At the MEAM (force field) level, Ni$_8$V (space group I4/mmm) shows a cell volume V of 205.4 Å³, a number of atoms in the cell of 18 and a volume per atom of 11.41 Å³.

According to DFT-PBE, AlScN$_2$ (space group R$\bar{3}$m) has a cell volume V (hexagonal axes) of 119.7 Å³, a number of atoms in the cell of 12 and a volume per atom of 9.977 Å³.